When tetragonal FeRhPt₂ [P4/mmm] is calculated with r²SCAN, the energy above the convex hull is 0.0 meV/atom, the crystal binding energy relative to isolated atoms is 5.64 eV per atom, the D(EF) is 0.63 per eV per atom, the bare Sommerfeld coefficient is 5.96 mJ/(mol K²), the mass density is 15.95 g cm⁻³ and the formation energy per atom including spin-orbit coupling is -0.262 eV per atom. When ScWMo2 [Imm2] is calculated with r²SCAN, the energy above the convex hull is 122 meV/atom, the crystal binding energy relative to isolated atoms is 5.70 eV per atom, the D(EF) is 0.79 per eV per atom, the bare Sommerfeld coefficient is 7.40 mJ/(mol K²), the mass density is 10.48 g cm⁻³ and the formation energy per atom including spin-orbit coupling is 0.123 eV per atom. When La4CoSb [P21/m] is calculated with r²SCAN, the energy above the convex hull is 79 meV/atom, the crystal binding energy relative to isolated atoms is 4.33 eV per atom, the D(EF) is 0.66 per eV per atom, the bare Sommerfeld coefficient is 9.42 mJ/(mol K²), the mass density is 6.52 g cm⁻³ and the formation energy per atom including spin-orbit coupling is -0.500 eV per atom. We ran r²SCAN on tetragonal Ca₂Rh₃IrGe₄ [P4̄m2] and found that its energy above the convex hull is 0.0 meV/atom, its crystal binding energy relative to isolated atoms is 5.15 eV per atom, its D(EF) is 0.27 per eV per atom, its bare Sommerfeld coefficient is 6.3 mJ/(mol K²), its mass density is 8.09 g cm⁻³ and its formation energy per atom including spin-orbit coupling is -0.831 eV per atom.